{"compound": "Fe2(OH)3Cl", "space_group": "#2", "method": "r2SCAN", "unit cell volume (Z = 2) [Å³]": 201.8, "volume per atom [Å³]": 11.21}
{"compound": "rocksalt LaBi", "method": "r2SCAN", "cell volume V [Å³]": 295.7, "number of formula units Z": 4}
{"compound": "ScS2", "space_group": "#14", "method": "r2SCAN+rVV10", "cell volume [Å³]": 209.2, "number of atoms in the cell": 12, "volume per atom [Å³]": 17.43}
{"compound": "GeSiO4", "space_group": "Cmmm", "method": "vdW-DF2", "volume of the unit cell [Å³]": 111.2, "number of atoms in the cell": 12}